DFT results

When LaPtP in P6_3/mmc is calculated with DFT-r2SCAN, the color coordinate L* is 67, the CIE 1976 a* coordinate is -2, the b* value is 1 and the CIELAB chroma C* is 2.

We ran DFT-r2SCAN on La2Rh2Sn in C2/c and found that its color coordinate L* is 76, its CIE 1976 a* coordinate is 1, its b* value is 0.00 and its CIELAB chroma C* is 1.

When La2NiGe in Pnma is calculated with DFT-r2SCAN, the color coordinate L* is 76, the CIE 1976 a* coordinate is 1, the b* value is 1 and the CIELAB chroma C* is 2.

When SrMgIr2Ga2 in P-3m1 is calculated with DFT-r2SCAN, the color coordinate L* is 79, the CIE 1976 a* coordinate is -2, the b* value is 4 and the CIELAB chroma C* is 4.

When HfTi4N4 in I4/m is calculated with DFT-r2SCAN, the color coordinate L* is 85, the CIE 1976 a* coordinate is -4, the b* value is 10 and the CIELAB chroma C* is 10.

When Pd8Sn2Sb in C2/m is calculated with DFT-r2SCAN, the color coordinate L* is 77, the CIE 1976 a* coordinate is 1, the b* value is 3 and the CIELAB chroma C* is 3.

We ran DFT-r2SCAN on ScNbPd14 in P4/mmm and found that its color coordinate L* is 83, its CIE 1976 a* coordinate is 0.00, its b* value is 2 and its CIELAB chroma C* is 2.

We ran DFT-r2SCAN on diiron silicide (Fe2Si) in P-62m and found that its color coordinate L* is 81, its CIE 1976 a* coordinate is 0.00, its b* value is 4 and its CIELAB chroma C* is 4.

When TiCrSi in P-62m is calculated with DFT-r2SCAN, the color coordinate L* is 77, the CIE 1976 a* coordinate is 1, the b* value is -4 and the CIELAB chroma C* is 4.

We ran DFT-r2SCAN on Y2Ni4InGe3 in P-4m2 and found that its color coordinate L* is 75, its CIE 1976 a* coordinate is 0.00, its b* value is 9 and its CIELAB chroma C* is 9.

When Sr2Zn3Al in Cm is calculated with DFT-r2SCAN, the color coordinate L* is 84, the CIE 1976 a* coordinate is -3, the b* value is 8 and the CIELAB chroma C* is 9.

When C36 TiCr2 in P6_3/mmc is calculated with DFT-r2SCAN, the color coordinate L* is 83, the CIE 1976 a* coordinate is 1, the b* value is 3 and the CIELAB chroma C* is 3.

We ran r2SCAN+rVV10 on BiMnSe2 in R-3m and found that its color coordinate L* is 73, its CIE 1976 a* coordinate is 0.00, its b* value is -1 and its CIELAB chroma C* is 1.

When Zr4In5Ga2 in P2/m is calculated with DFT-r2SCAN, the color coordinate L* is 78, the CIE 1976 a* coordinate is 0.00, the b* value is 1 and the CIELAB chroma C* is 1.

We ran DFT-r2SCAN on CaMg2Al2 in I4/mmm and found that its color coordinate L* is 80, its CIE 1976 a* coordinate is 9, its b* value is -1 and its CIELAB chroma C* is 9.

We ran DFT-r2SCAN on Mg2Ir2Ge in C2/c and found that its color coordinate L* is 73, its CIE 1976 a* coordinate is -1, its b* value is 2 and its CIELAB chroma C* is 2.